Calculated properties

| compound | symmetry | case | functional | r2SCAN superconducting critical temperature from the anisotropic Eliashberg equations with any spin–orbit coupling (SOC) correction applied [K] |
|---|---|---|---|---|
| NbZrN | P4/nmm | spin-orbit: if heavy | anisotropic Eliashberg theory in r2SCAN | 4.1 |